TiW2 (I4/mmm, no. 139)
functional: r2SCAN+SOC
volume of the conventional unit cell (6 atoms): 95.61 Å³

CuGeTi (I4/mmm, no. 139)
functional: SevenNet-0 (machine-learned potential)
unit cell volume (12 atoms): 179.5 Å³
volume per atom: 14.96 Å³